Calculated properties

Q: What does RPA@r²SCAN give for CsBH2F2 (space group P-4m2) (Pmm2 order with 67% unlike pairs)?
A: The energy relative to the Imm2 order is 6.294 meV/atom.

Task: estimate the MS-PBEl result for HfNbCrN₃ (space group #15) (remark: doubtful: it includes the strain energy of another functional's geometry).
Answer: energy relative to the Imm2 order -10.73 meV/atom